DFT results

1. monoclinic Sr₂HoOsO₆ in C2/m: r2SCAN shifted to the HSE06 gap (remark: 4f levels left out) calculated excess of the optical onset over the energy gap 0.70 eV, direct absorption onset at α = 10 μm⁻¹ 3.00 eV, direct contribution to the absorption coefficient at 589 nm 0.00 per μm, limiting efficiency of a 0.5-micrometre-thick solar cell based on the direct absorption spectrum 5.8 %
2. CoPdTi2 in Pm: MACE-MPA-0 (machine-learned potential) (remark: doubtful) B0 142 GPa
3. NiZn2Al6 in P-62m: r²SCAN C_abs/V of a small sphere in water (400–700 nm) 5.6 μm²/μm³, C_abs/V of a small sphere in water (700–1350 nm) 2.2 μm²/μm³
4. orthorhombic Ni₂S in Cmc2₁: r²SCAN bare Drude plasma energy 2.97 eV, unscreened plasma energy (minimum over polarisation directions) 2.47 eV, lowest bulk plasmon energy 21.65 eV, total solar absorptance of an opaque surface 49 %, T_vis of a 10 nm film 27 %, bandwidth of hyperbolic dispersion 0.00 eV
5. La2Ni4Sn3Sb in P-4m2: r²SCAN ρλ along the worst axis 25.2 ×10⁻¹⁶ Ω m²
6. tetragonal MnFe₁₁Ag₄Pd₂Ni₂ in I4mm: GGA-PBEsol net magnetic moment μ 1.68 μ_B/atom
7. monoclinic VSbO₅ in C2/c, holes in the valence band: HSE06 + spin-orbit coupling Seebeck coefficient S at T = 600 K and doping concentration 1e+18 cm⁻³ 786 uV/K, Seebeck coefficient S at T = 600 K and doping concentration 1e+19 cm⁻³ 588 uV/K, Seebeck coefficient S at T = 600 K and doping concentration 1e+20 cm⁻³ 390 uV/K, Seebeck coefficient S at T = 600 K and doping concentration 1e+21 cm⁻³ 189 uV/K
8. tetragonal GaAl₂As₃ in I-4m2: GGA-PBEsol wavenumber of the lowest-lying optical phonon at the Brillouin zone centre (negative if imaginary) 76.84 cm^-1, mean phonon thermal conductivity κph at a temperature of 300 K 35.49 W m-1 K-1, in-plane (⊥ c) lattice thermal conductivity at 300 K 39.33 W m-1 K-1, isotropic average of the lattice thermal conductivity tensor at 300 K in the absence of isotopic disorder 35.79 W m-1 K-1
9. FeNiRh2 in I-4m2: r²SCAN mean Fe Bader volume 10.1 Å^3, mean Ni Bader volume 11.0 Å^3, mean Rh Bader volume 15.0 Å^3
10. Li2AuAs in P63/mmc: HSEsol wavenumber of the lowest-lying optical phonon at the Brillouin zone centre (negative if imaginary) 11.70 cm^-1
11. a-Se₄₇S₂₂Ge₁₉Te₁₂: r2SCAN+rVV10 (remark: a learned potential made the glass) ρ 3.986 g cm⁻³, elastic modulus (E) 13.409 GPa, average CN 2.387, bond length (mean) 2.363 angstrom, E_form -0.100 eV per atom
12. triclinic C₈H₁₂Cl₂N₂O₂ in P-1: r2SCAN+rVV10 electron density-of-states effective mass 6.7 mₑ, effective density of states in the conduction band at 300 K 4.3e+20 cm^-3, ΔE to next CB 0.05 eV, hole eff. mass 6.6 mₑ, m*_DOS,h 9.6 mₑ, effective density of states for holes at T = 300 K 7.4e+20 cm^-3